Ag$_{2}$Rh$_{3}$Sb in P$\bar{3}$m1
functional: HSE
cell volume V: 93.91 Å³
number of atoms in the cell: 6

F$_{8}$NiSn$_{2}$Sr in P2/m
functional: GGA-PBEsol
cell volume V: 199.2 Å³
number of formula units Z: 1
volume per atom: 16.60 Å³

mullite-type BiMn$_{2}$O$_{5}$
functional: r²SCAN
cell volume V (Z = 4): 369.6 Å³

Al$_{7}$NiV$_{2}$ in I4/mmm
functional: r²SCAN
cell volume V (Z = 4): 558.0 Å³

P$_{5}$Rb$_{3}$S$_{18}$Zr$_{2}$ in Cc
functional: r²SCAN+rVV10
cell volume V: 3034 Å³
number of formula units Z: 4

thallium hexachlorohafnate (Tl$_{2}$HfCl$_{6}$) in Fm$\bar{3}$m
functional: r²SCAN+rVV10
cell volume V (36 atoms): 968.4 Å³
volume per atom: 26.90 Å³

PbS$_{5}$Sr$_{4}$ in I4/mmm
functional: LDA
cell volume V: 515.6 Å³
number of formula units Z: 2

MgPbTl$_{2}$ in P4/nmm
functional: r²SCAN
cell volume V (8 atoms): 225.4 Å³

BaH$_{3}$NO$_{6}$Sr in P$\bar{6}$
functional: PW91
cell volume V: 150.1 Å³
number of formula units Z: 1

Nb$_{2}$O$_{3}$Sr in I4/mmm
functional: r²SCAN
cell volume V: 349.9 Å³
number of atoms in the cell: 24

C$_{3}$Mo$_{2}$Ti$_{2}$ in C2/m
functional: GGA-PBEsol
cell volume V: 155.1 Å³
number of atoms in the cell: 14

Co$_{2}$CuSc$_{4}$ in R$\bar{3}$m
functional: MACE-MPA-0 (machine-learned potential)
cell volume V (hexagonal axes): 369.3 Å³
number of formula units Z: 3
volume per atom: 17.59 Å³

Li$_{3}$PaPu$_{2}$Te$_{6}$ in C2/m
functional: r²SCAN+rVV10
cell volume V: 714.2 Å³
number of atoms in the cell: 24

Cd3SSeTe in P3m1, #156
functional: GGA-PBEsol
cell volume V: 173.6 Å³
number of formula units Z: 1
volume per atom: 28.94 Å³

MoO$_{4}$Sb in Pna2$_{1}$
functional: r²SCAN+rVV10
cell volume V (Z = 4): 312.7 Å³

AlCaGa$_{2}$Zn in I$\bar{4}$m2
functional: HSE
cell volume V: 195.5 Å³
number of atoms in the cell: 10